Pb2ZrRuO6 (P4/mmm, No. 123) was studied in AM05 (remark: doubtful; another spin order may be lower), where its net moment equals 0.84 μB per formula unit.

NiO2 (P2/m, No. 10) was studied in r²SCAN, where its total spin moment equals 0.00 μB/formula unit.

Within GGA-PBEsol, Ti5Mn4 (I4/mmm, No. 139) (remark: the magnetic order is undecided) is found to have a total magnetic moment of 0.00 μB per formula unit.

Zn2InSbTe2 (Imm2) was studied in r2SCAN+rVV10, where its total magnetic moment equals 0.00 μB/formula unit.

Within r²SCAN, Pd2Cu (I4/mmm, No. 139) is found to have a total spin moment of 0.00 μB/formula unit.

Within r2SCAN+rVV10, CsBePO4 (Pnma, No. 62) is found to have a magnetic moment per formula unit of 0.00 μB.

Within r²SCAN, CsPd15BS2 (P1, No. 1) is found to have a magnetic moment of 0.00 μB per formula unit.

Co2AuCu (P4/mmm, No. 123) was studied in DFT-LDA (remark: another spin order may be lower), where its total spin moment per formula unit equals 3.50 μB.

RbAuAl2Te4 (P1, No. 1) was studied in r²SCAN, where its total magnetic moment equals 0.00 μB per formula unit.

Within r²SCAN, CaMg4Zn4P6 (P-3m1) is found to have a net moment of 0.00 μB/formula unit.

Be3Ge2SiAs6 (I-42d) was studied in r2SCAN+rVV10, where its net moment per formula unit equals 0.00 μB.

NaFeMo2O8 (C2/c) was studied in r2SCAN+U, where its magnetic moment equals 0.00 μB per formula unit.

Ca4In2N (Cmmm, No. 65) was studied in r2SCAN+rVV10, where its total spin moment per formula unit equals 0.00 μB.

Within GGA-PBEsol, β-MoB2 (R-3m) is found to have a total spin moment per formula unit of 0.00 μB.

Within HSE, La3GaO6 (Cmc21, No. 36) is found to have a magnetic moment of 0.00 μB per formula unit.

Zr5Po3Cl22 (P1, No. 1) was studied in HSE06+D3, where its total magnetic moment per formula unit equals 0.00 μB.

Within HSE, WSb2O6 (Pc, No. 7) is found to have a magnetic moment per formula unit of 0.00 μB.

Within HSE, Rb3Cr3Te5S (Cm, No. 8) (remark: another spin order may be lower) is found to have a total spin moment of 9.0 μB/formula unit.

Within r²SCAN, Gd2RuO6 (P-3, No. 147) is found to have a magnetic moment per formula unit of 0.00 μB.

Within GGA-PBE, CeRhIn5 (P4/mmm, No. 123) (remark: other calculations of this phase find no net moment) is found to have a net magnetic moment per formula unit of 0.83 μB.

Within GGA-PBEsol, HoAuPb (F-43m) (remark: other calculations of this phase find no net moment) is found to have a total spin moment per formula unit of 3.65 μB.

SrLaVTcO6 (P21, No. 4) was studied in r²SCAN, where its magnetic moment per formula unit equals 1.0 μB.

Within GGA-PBE, C15 Laves phase BaPd2 (Fd-3m) is found to have a net moment of 0.00 μB/formula unit.

Mn3Rh4Bi (I4/mmm, No. 139) was studied in r2SCAN+rVV10, where its total magnetic moment equals 14.12 μB per formula unit.